DFT results

r2SCAN+rVV10 predicts that Ba₃Se₂S (#164) has a vibrational free energy (50 K) of 19 meV/atom, a vibrational free energy (100 K) of 13 meV/atom, a vibrational free energy (200 K) of -15 meV/atom, a vibrational free energy (298 K) of -54 meV/atom, a vibrational free energy (600 K) of -218 meV/atom and a vibrational free energy (1000 K) of -497 meV/atom.
r²SCAN predicts that MnAg₄Ge₂S₇ (#9) has a vibrational free energy (50 K) of 33 meV/atom, a vibrational free energy (100 K) of 27 meV/atom, a vibrational free energy (200 K) of 4 meV/atom, a vibrational free energy (298 K) of -29 meV/atom, a vibrational free energy (600 K) of -172 meV/atom and a vibrational free energy (1000 K) of -420 meV/atom.
r2SCAN+rVV10 gives spinel CdLu₂Se₄ a vibrational free energy (50 K) of 22 meV/atom, a vibrational free energy (100 K) of 16 meV/atom, a vibrational free energy (200 K) of -9 meV/atom, a vibrational free energy (298 K) of -46 meV/atom, a vibrational free energy (600 K) of -203 meV/atom and a vibrational free energy (1000 K) of -472 meV/atom.
r²SCAN predicts that thiospinel Rh₂CoS₄ (#227) has a vibrational free energy (50 K) of 47 meV/atom, a vibrational free energy (100 K) of 45 meV/atom, a vibrational free energy (200 K) of 34 meV/atom, a vibrational free energy (298 K) of 14 meV/atom, a vibrational free energy (600 K) of -89 meV/atom and a vibrational free energy (1000 K) of -283 meV/atom.
r2SCAN+U predicts that rutile CoF₂ has a vibrational free energy (50 K) of 50 meV/atom, a vibrational free energy (100 K) of 48 meV/atom, a vibrational free energy (200 K) of 37 meV/atom, a vibrational free energy (298 K) of 17 meV/atom, a vibrational free energy (600 K) of -84 meV/atom and a vibrational free energy (1000 K) of -276 meV/atom.
r²SCAN gives Zn₄Tm₈Ba₅O₂₁ (#87) a vibrational free energy (50 K) of 51 meV/atom, a vibrational free energy (100 K) of 49 meV/atom, a vibrational free energy (200 K) of 36 meV/atom, a vibrational free energy (298 K) of 15 meV/atom, a vibrational free energy (600 K) of -90 meV/atom and a vibrational free energy (1000 K) of -285 meV/atom.
r²SCAN predicts that VAsO4 (P21/c) has a vibrational free energy (50 K) of 77 meV/atom, a vibrational free energy (100 K) of 75 meV/atom, a vibrational free energy (200 K) of 68 meV/atom, a vibrational free energy (298 K) of 53 meV/atom, a vibrational free energy (600 K) of -26 meV/atom and a vibrational free energy (1000 K) of -184 meV/atom.
r²SCAN predicts that Ir₂SrGe₂ (#139) has a vibrational free energy (50 K) of 29 meV/atom, a vibrational free energy (100 K) of 24 meV/atom, a vibrational free energy (200 K) of 4 meV/atom, a vibrational free energy (298 K) of -27 meV/atom, a vibrational free energy (600 K) of -166 meV/atom and a vibrational free energy (1000 K) of -410 meV/atom.
r²SCAN gives ZrBaTeO₆ (#163) a vibrational free energy (50 K) of 66 meV/atom, a vibrational free energy (100 K) of 63 meV/atom, a vibrational free energy (200 K) of 52 meV/atom, a vibrational free energy (298 K) of 34 meV/atom, a vibrational free energy (600 K) of -59 meV/atom and a vibrational free energy (1000 K) of -237 meV/atom.
r²SCAN gives Ba2SnOF6 (Cc) a vibrational free energy (50 K) of 44 meV/atom, a vibrational free energy (100 K) of 41 meV/atom, a vibrational free energy (200 K) of 25 meV/atom, a vibrational free energy (298 K) of 0.0 meV/atom, a vibrational free energy (600 K) of -118 meV/atom and a vibrational free energy (1000 K) of -333 meV/atom.
r2SCAN+U gives MnZnBi₂O₆ (#146) a vibrational free energy (50 K) of 56 meV/atom, a vibrational free energy (100 K) of 54 meV/atom, a vibrational free energy (200 K) of 42 meV/atom, a vibrational free energy (298 K) of 22 meV/atom, a vibrational free energy (600 K) of -78 meV/atom and a vibrational free energy (1000 K) of -267 meV/atom.
r²SCAN gives ZnO (#156) a vibrational free energy (50 K) of 59 meV/atom, a vibrational free energy (100 K) of 57 meV/atom, a vibrational free energy (200 K) of 46 meV/atom, a vibrational free energy (298 K) of 27 meV/atom, a vibrational free energy (600 K) of -68 meV/atom and a vibrational free energy (1000 K) of -251 meV/atom.
r²SCAN gives Fe₆GeSi (#123) a vibrational free energy (50 K) of 40 meV/atom, a vibrational free energy (100 K) of 38 meV/atom, a vibrational free energy (200 K) of 26 meV/atom, a vibrational free energy (298 K) of 3 meV/atom, a vibrational free energy (600 K) of -108 meV/atom and a vibrational free energy (1000 K) of -315 meV/atom.
r²SCAN gives SnMgNd₂O₆ (#14) a vibrational free energy (50 K) of 61 meV/atom, a vibrational free energy (100 K) of 60 meV/atom, a vibrational free energy (200 K) of 50 meV/atom, a vibrational free energy (298 K) of 33 meV/atom, a vibrational free energy (600 K) of -57 meV/atom and a vibrational free energy (1000 K) of -232 meV/atom.
r²SCAN gives Cu2CdGeSe4 (Pmn21) a vibrational free energy (50 K) of 25 meV/atom, a vibrational free energy (100 K) of 20 meV/atom, a vibrational free energy (200 K) of -4 meV/atom, a vibrational free energy (298 K) of -39 meV/atom, a vibrational free energy (600 K) of -189 meV/atom and a vibrational free energy (1000 K) of -449 meV/atom.
r2SCAN+rVV10 gives SiAsSe₃ (#148) a vibrational free energy (50 K) of 33 meV/atom, a vibrational free energy (100 K) of 27 meV/atom, a vibrational free energy (200 K) of 5 meV/atom, a vibrational free energy (298 K) of -28 meV/atom, a vibrational free energy (600 K) of -170 meV/atom and a vibrational free energy (1000 K) of -417 meV/atom.